formula & space group & theory & remark & result \\
\hline
Pt4Co4Ge & I4/mmm & DFT-PBEsol & another spin order may be lower & magnetic moment 7.36 μB/formula unit \\
InSn$_4$Bi & #12 & DFT (r2SCAN) & - & total spin moment per formula unit 0.00 μB \\
Ti$_4$MnSe$_8$ & #12 & hybrid DFT (HSE06) & doubtful & total spin moment 3.01 μB/formula unit \\
Y$_6$Rh$_2$Al & #71 & DFT (r2SCAN) & - & total magnetic moment 0.00 μB/formula unit \\
CuBS2 & I-42d & DFT-PBEsol & - & net magnetic moment 0.00 μB per formula unit \\
ScURe$_4$ & #186 & hybrid DFT (HSE06) & another spin order may be lower & magnetic moment per formula unit 1.60 μB \\
NaV2O5 & Pmmn & DFT (r2SCAN) & - & total magnetic moment per formula unit 0.00 μ_B \\
Fe$_2$AlB$_2$ MAB phase & - & DFT-PBEsol & - & total magnetic moment 2.47 μB/formula unit \\